Calculated properties

PBEsol run on BaSrBi4O12 (C2/m) finished: energy of mixing from SrBi2O6 and BaBi2O6 in the P-31m structure = 5.198 meV/atom